Simulation summary

formula & space group & system & theory & remark & result \\
\hline
TlAgRe$_{2}$O$_{8}$ & C2/m & - & r2SCAN+rVV10 & - & electron mass 18° off the a-axis 2.6 m_0; electron effective mass along [010] 3.1 m_0; electron effective mass along a direction 18° from the reciprocal axis c* 12 m_0 \\
Sr$_{2}$ZnAs$_{2}$ & Ibam & T = 300 K & r2SCAN+rVV10 & - & frequency below which phonons contribute 50% of κ$_{L}$ in 100 nm grains 55 cm⁻¹; frequency below which phonons contribute 90% of κ$_{L}$ in 100 nm grains 133 cm⁻¹ \\
Pt$_{5}$Ag$_{6}$ & C2/m & - & DFT (r2SCAN) & - & ρλ along the worst axis 19.6 ×10⁻¹⁶ Ω m² \\
Pd$_{2}$InSb (0 0 1) & P2$_{1}$/c & 15.4 Å thick layer & N12 & - & density of electronic states g(E) within roughly 0.2 eV on either side of the Fermi level 0.385 states/eV per atom \\
tetragonal zircon BiVO4 & I41/amd & +4.5% uniaxial strain along [001] & DFT (r2SCAN) & - & lowest zone-centre optic mode frequency (negative when imaginary) 26.39 cm⁻¹ \\
Rb2Pu2TiSe6 & C2/m & - & r2SCAN+rVV10 shifted to the HSE06 gap & - & theoretical E$_{onset}$ − E$_{g}$ 0.31 eV; lowest photon energy with direct absorption coefficient α$_{dir}$ ≥ 10 μm⁻¹ 1.44 eV; optical absorption coefficient for vertical transitions at a wavelength of 589 nm 17 per μm; ideal solar cell efficiency for a 0.5 μm thick absorber with direct absorption only 22.4 % \\
lithium hexafluoroaurate & R$\bar{3}$ & p-type carriers & HSE06 with spin–orbit coupling & The holes are so heavy that they may hop rather than move in bands, which the calculation assumes & Seebeck coefficient (1e+18 cm⁻³ doping, 900 K) 865 μV/K; Seebeck coefficient (1e+19 cm⁻³ doping, 900 K) 667 μV/K; Seebeck coefficient (1e+20 cm⁻³ doping, 900 K) 469 μV/K; Seebeck coefficient (1e+21 cm⁻³ doping, 900 K) 268 μV/K \\
YAlAs$_{2}$ & P2$_{1}$/c & - & r2SCAN+rVV10 & - & heat of formation -0.98 eV/atom \\